- monoclinic iron nickel germanide Fe2Ni8Ge [#12]: r²SCAN volume of the unit cell (22 atoms) 241.8 Å³
- tetragonal Ni-Cu compound Ni3Cu [#139]: PET-OMat-S (machine-learned potential) unit cell volume (Z = 2) 87.73 Å³
- monoclinic Lu3BiSb2O6 [#12]: GGA-PBEsol volume of the conventional unit cell 403.0 Å³, number of atoms in the cell 24
- half-Heusler NbRhSn: r²SCAN unit cell volume (12 atoms) 234.4 Å³